{"formula": "simple hexagonal Si", "sg": "P6/mmm, hexagonal", "case": "initial space group Cmcm", "xc": "LDA", "remark": "doubtful: it includes the strain energy of another functional's geometry", "energy relative to the P6/mmm structure [meV/atom]": 2.80}